Simulation summary

r2SCAN gives double perovskite Ba2CaTeO6 (calculated at 300 K) a frequency ω at which the normalized cumulative κ_L reaches 50% of 80 cm⁻¹ and a frequency ω at which the normalized cumulative κ_L reaches 90% of 273 cm⁻¹.

r2SCAN predicts that InPO4 (space group I41/amd) (calculated at 300 K) has a frequency ω at which the normalized cumulative κ_L reaches 50% of 91 cm⁻¹ and a frequency ω at which the normalized cumulative κ_L reaches 90% of 209 cm⁻¹.

r²SCAN+U predicts that CoMnTeO6 (space group P42nm) (calculated at 300 K) has a frequency ω at which the normalized cumulative κ_L reaches 50% of 91 cm⁻¹ and a frequency ω at which the normalized cumulative κ_L reaches 90% of 179 cm⁻¹.

r2SCAN gives SrS3 (space group P-421m) (calculated at 300 K) a frequency ω at which the normalized cumulative κ_L reaches 50% of 50 cm⁻¹ and a frequency ω at which the normalized cumulative κ_L reaches 90% of 111 cm⁻¹.

r2SCAN predicts that ZrGe (space group Pnma) (calculated at 600 K) has a frequency ω at which the normalized cumulative κ_L reaches 50% of 104 cm⁻¹ and a frequency ω at which the normalized cumulative κ_L reaches 90% of 188 cm⁻¹.

r2SCAN predicts that Sr4ZrN4 (space group P-1) (at 600 K) has a frequency ω at which the normalized cumulative κ_L reaches 50% of 45 cm⁻¹ and a frequency ω at which the normalized cumulative κ_L reaches 90% of 162 cm⁻¹.

r2SCAN gives BaGaF5 (space group P212121) (calculated at 300 K) a frequency ω at which the normalized cumulative κ_L reaches 50% of 43 cm⁻¹ and a frequency ω at which the normalized cumulative κ_L reaches 90% of 127 cm⁻¹.

r²SCAN+U predicts that GeV2O6 (space group P-1) (calculated at 300 K) has a frequency ω at which the normalized cumulative κ_L reaches 50% of 96 cm⁻¹ and a frequency ω at which the normalized cumulative κ_L reaches 90% of 280 cm⁻¹.

r2SCAN predicts that BaCuCrSe3 (space group P21/m) (calculated at 300 K) has a frequency ω at which the normalized cumulative κ_L reaches 50% of 35 cm⁻¹ and a frequency ω at which the normalized cumulative κ_L reaches 90% of 102 cm⁻¹.

r2SCAN predicts that CuCoPtS4 (space group Imma) (calculated at 300 K) has a frequency ω at which the normalized cumulative κ_L reaches 50% of 55 cm⁻¹ and a frequency ω at which the normalized cumulative κ_L reaches 90% of 115 cm⁻¹.

r2SCAN predicts that Mn2Hf3S8 (space group C2/m) (calculated at 600 K) has a frequency ω at which the normalized cumulative κ_L reaches 50% of 35 cm⁻¹ and a frequency ω at which the normalized cumulative κ_L reaches 90% of 104 cm⁻¹.

r²SCAN+U gives inverse spinel CoGa2O4 (space group Imma) (calculated at 300 K) a frequency ω at which the normalized cumulative κ_L reaches 50% of 75 cm⁻¹ and a frequency ω at which the normalized cumulative κ_L reaches 90% of 174 cm⁻¹.